With DFT-r2SCAN, we obtain for X1-Ho2O5Si (300 K) a frequency below which heat is carried in 100 nm grains (50%) of 66 cm-1 and a frequency below which heat is carried in 100 nm grains (90%) of 281 cm-1.

With DFT-r2SCAN, we obtain for GaSi23 (Pm-3n) (at 300 K) a frequency below which heat is carried in 100 nm grains (50%) of 117 cm-1 and a frequency below which heat is carried in 100 nm grains (90%) of 245 cm-1.

With r2SCAN+U, we obtain for O8RbS2V (R-3, no. 148) (600 K) a frequency below which heat is carried in 100 nm grains (50%) of 81 cm-1 and a frequency below which heat is carried in 100 nm grains (90%) of 457 cm-1.

Calculations on FeSeS (Pmn21) (at 300 K) with DFT-r2SCAN yield a frequency below which heat is carried in 100 nm grains (50%) of 139 cm-1 and a frequency below which heat is carried in 100 nm grains (90%) of 256 cm-1.

With r2SCAN+rVV10, we obtain for Ca2In2S5 (P-3m1, no. 164) (600 K) a frequency below which heat is carried in 100 nm grains (50%) of 69 cm-1 and a frequency below which heat is carried in 100 nm grains (90%) of 128 cm-1.

With DFT-r2SCAN, we obtain for AlBa2BiO6 (Fm-3m, no. 225) (300 K) a frequency below which heat is carried in 100 nm grains (50%) of 93 cm-1 and a frequency below which heat is carried in 100 nm grains (90%) of 293 cm-1.

Calculations on HfO4Sn (I-4m2, no. 119) (600 K) with DFT-r2SCAN yield a frequency below which heat is carried in 100 nm grains (50%) of 94 cm-1 and a frequency below which heat is carried in 100 nm grains (90%) of 292 cm-1.

Calculations on O8P2SnTi (P21/m, no. 11) (600 K) with DFT-r2SCAN yield a frequency below which heat is carried in 100 nm grains (50%) of 76 cm-1 and a frequency below which heat is carried in 100 nm grains (90%) of 423 cm-1.